Boltzmann equation in r2SCAN+U run on Mn2GeO4 [#62] finished: share of the lattice thermal conductivity that is tunnelling between modes in r2SCAN+U at 300 K = 12.64 %, mean width of the phonons, as a share of their frequency, in r2SCAN+U at 300 K = 3.3 %